## Mg8PtIn5 [I-4m2]
r2SCAN results
energy above hull: 64 meV/atom
cohesive energy: 2.45 eV/atom
states at Fermi level: 0.33 per eV per atom
unenhanced Sommerfeld coefficient: 10.9 mJ/(mol K²)
density: 5.10 g/cm³
formation energy with spin-orbit coupling: -0.210 eV/atom

## Pt3In8Ga [#221]
r2SCAN results
energy above hull: 0.0 meV/atom
cohesive energy: 3.73 eV/atom
states at Fermi level: 0.34 per eV per atom
unenhanced Sommerfeld coefficient: 9.7 mJ/(mol K²)
density: 9.75 g/cm³
formation energy with spin-orbit coupling: -0.464 eV/atom

## LaTaN3 [#14]
r²SCAN, harmonic results
ratio of the lowest phonon gap's upper edge to its lower (1 if there is no gap) by r2SCAN: 1
zero-point energy by r2SCAN: 64.9 meV per atom
vibrational entropy at 298 K by r2SCAN: 107.5 J/(mol K)

## CdAs2O6 [#162]
r2SCAN results
isochoric heat capacity (50 K): 21.6 J/(mol K)
isochoric heat capacity (100 K): 54.9 J/(mol K)
isochoric heat capacity (200 K): 115.2 J/(mol K)
isochoric heat capacity (298 K): 155.7 J/(mol K)
isochoric heat capacity (600 K): 201.6 J/(mol K)
isochoric heat capacity (1000 K): 216.0 J/(mol K)

## weberite Ca2Sb2O7
r2SCAN results
vibrational entropy (50 K): 11 J/(mol K)
vibrational entropy (100 K): 48 J/(mol K)
vibrational entropy (200 K): 134 J/(mol K)
vibrational entropy (298 K): 209 J/(mol K)
vibrational entropy (600 K): 373 J/(mol K)
vibrational entropy (1000 K): 506 J/(mol K)

## RhO2 [#166], at the lattice parameters of CoO2
PBEsol+DMFT results
electronic heat capacity coefficient γ: 13.560 mJ/(mol K²)

## Ti2Pt8Ge [#71]
r2SCAN results
energy above hull: 85 meV/atom
cohesive energy: 6.04 eV/atom
states at Fermi level: 0.23 per eV per atom
unenhanced Sommerfeld coefficient: 5.9 mJ/(mol K²)
density: 16.8 g/cm³
formation energy with spin-orbit coupling: -0.676 eV/atom

## RuRh3Co2 [#156]
PBEsol+DMFT results
electronic heat capacity coefficient γ: 52.698 mJ/(mol K²)